At the SevenNet-0 (machine-learned potential) level, BaPbTi₂O₆ [Pmm2] shows a unit-cell volume of 141.3 Å³ and a number of formula units Z of 1.

According to rev-vdW-DF2, Sn₄Se₃Te [Pm] has a unit-cell volume of 228.9 Å³ and a number of formula units Z of 1.